Simulation summary

compound	symmetry	functional	result
SiSn	P4122	HSE	cell volume V (8 atoms) 214.5 Å³
tetragonal InKTe₂	I4/mcm	GGA-PBE	unit cell volume 574.4 Å³; number of formula units Z 4
orthorhombic AgIrMo₅Ti	Pmm2	r²SCAN	unit cell volume (Z = 1) 124.9 Å³; volume per atom 15.61 Å³
orthorhombic CaIMnN	Pmmn	r²SCAN	unit cell volume 173.4 Å³; number of formula units Z 2